Calculated properties

r2SCAN+rVV10 predicts that PuHBr4 (P-1) has an electric field gradient V_zz at H of 0.59 ×10²¹ V/m², an EFG asymmetry parameter η at the H site of 0.03, a magnitude of the H quadrupole coupling constant of 0.041 MHz and a highest NQR transition frequency for H of 0.031 MHz.
r2SCAN + spin-orbit coupling gives VHfBa₂S₆ (Fm-3m) a Hf orbital moment for magnetization along the a axis of -0.003 μ_B and a V orbital moment for magnetization along the a axis of -0.040 μ_B.
r2SCAN+rVV10 with HSE06 band edges gives MoTe2 on In2Se3-tet (remark: this method failed a lab check: barrier for holes) a band offset VBM(In₂Se₃-tet) − VBM(MoTe₂) of -0.379 eV.
r2SCAN+rVV10 predicts that SnMnK₂Te₄ (I-42m) has a formation energy relative to the convex hull of 0.0 meV/atom, a cohesive energy E_c of 3.14 eV/atom, a crystallographic density D_x of 4.76 g/cm^3 and a heat of formation with spin-orbit effects included of -0.783 eV/atom.
r2SCAN meta-GGA predicts that AlRhFeTi (F-43m) has a V/N of 13.0 Å3/atom.
r2SCAN meta-GGA predicts that monoclinic TmO₂H has a DOS effective mass m_d* of the conduction band of 0.45 mₑ, a 300 K effective density of conduction-band states N_C of 7.6e+18 per cm³, an energy difference between the first and second conduction bands of 0.53 eV, a hole mass of 1.5 mₑ, a hole DOS effective mass of 2.5 mₑ and a N_V (300 K) of 9.7e+19 per cm³.
r2SCAN meta-GGA predicts that a random alloy of Co0.233Rh0.767Ga (Pm-3m) has a V/N of 13.2 Å3/atom.
DFT (PBEsol) gives Li₃Ca₂ (P-3m1) a lowest ω_opt(Γ) (< 0 if imaginary) of 96.17 1/cm.
r2SCAN meta-GGA predicts that CdMgSi₂As₄ (Fmm2) has a ΔE relative to the I-4 configuration of 91.56 meV/atom.
r2SCAN meta-GGA gives marcasite-type RuTe₂ (Pnnm) an average linear thermal expansion coefficient at 1000 K of 8.0 ×10⁻⁶ K⁻¹ and an average linear thermal expansion coefficient at 1300 K of 8.0 ×10⁻⁶ K⁻¹.
r2SCAN+U gives the beta-CoSO₄(110) surface (outermost layer O, subsurface O) a calculated forbidden gap width at the crystal surface of 2.93 eV.
r2SCAN meta-GGA gives Rh₂CoTa (P4/mmm) a colour parameter L* of 82, an a* (CIELAB colour) of 0.00, a CIE 1976 b* coordinate of -1 and a chroma in the CIE L*a*b* colour space of 1.
r2SCAN meta-GGA predicts that ZnYGe (P-6m2) has a Fermi-level DOS projected onto Y 4d orbitals (per eV per Y atom) of 0.85, a Fermi-level DOS projected onto Zn 3d orbitals (per eV per Zn atom) of 0.015, a Fermi-level DOS projected onto Ge 4s orbitals (per eV per Ge atom) of 0.005 and a Fermi-level DOS projected onto Ge 4p orbitals (per eV per Ge atom) of 0.11.
r2SCAN meta-GGA predicts that Ga₄Ir₂Sc₃ (C2/m) has a reflectance at 450 nm of 47 %, a reflectance at 550 nm of 48 %, a reflectance at 633 nm of 53 % and a reflectance at 650 nm of 54 %.
r2SCAN+rVV10 predicts that Na₃AsSe₄ (I-43m) has a formation energy relative to the convex hull of 0.0 meV/atom, a cohesive energy E_c of 3.00 eV/atom and a crystallographic density D_x of 3.92 g/cm^3.
PET-MAD-S 1.6 (machine-learned potential) predicts that GaInTeS₅ (P1) has a ΔE_f of -0.45 eV/atom.
r2SCAN meta-GGA predicts that Ti3Ni12Si (P4/mmm) has an absorptive part of the interband relative permittivity at 0.5 eV of 26, an absorptive part of the interband relative permittivity at 0.75 eV of 31, an absorptive part of the interband relative permittivity at 1 eV of 44, an absorptive part of the interband relative permittivity at 1.25 eV of 55, an absorptive part of the interband relative permittivity at 1.5 eV of 53 and an absorptive part of the interband relative permittivity at 2 eV of 36.
DFT-LDA gives GaGeO₃ (P-31m) a c13 of 73.01 GPa, a c33 of 188.9 GPa, a c44 of 41.00 GPa, a Poisson's ratio (Voigt–Reuss–Hill average) of 0.299, a polycrystalline longitudinal sound velocity of 6.476 km s⁻¹ and an isotropic aggregate V_S of 3.466 km s⁻¹.
r2SCAN meta-GGA predicts that NiRbH₃ (P6₃/mmc) has a ΔE_f of -0.26 eV/atom.
r2SCAN meta-GGA predicts that IrAs3 (Im-3) has a VB1–VB2 splitting of 1.36 eV.
r2SCAN+U+rVV10 predicts that MnAg₃Br₆Cl₂ (C2/m) has a ΔE_f of -0.56 eV/atom.
PBEsol+SOC predicts that RhCr₅ (P4/mmm) (remark: doubtful) has a calculated energy gap of 0.00 eV.
r2SCAN+rVV10 gives SbF₅ (I4/m) an effective mass of electrons of 0.83 mₑ.
r2SCAN+U gives PuTl₂KBr₆ (P2₁/c) a formation energy relative to the convex hull of 18 meV/atom and a crystallographic density D_x of 5.25 g/cm^3.